Simulation summary

crystal & symmetry & system & theory & film refractive index at 193 nm & extinction coefficient k of the film at 193 nm \\
\hline
C49-TiSi2 & - & gap: HSE06, wavelength: 193, period: 100, width: 30, height: 150 & r2SCAN, with independent particles & 1.87 & 3.18 \\
Y3Gd4LaO8Te2F4 & P4mm & gap: HSE06, wavelength: 193, period: 100, width: 30, height: 150 & r2SCAN with the gap of HSE06, with independent particles & 2.18 & 1.16 \\